Calculations on orthorhombic Nb₂Ag (space group Fmmm) with r²SCAN yield a smallest silver–silver separation d_min of 2.78 Å and a smallest niobium–niobium separation d_min of 2.78 Å.

Calculations on FrPtP (space group P21/c) with r2SCAN+rVV10 yield a DOS at the Fermi level (SOC included) of 0.19 per eV per atom.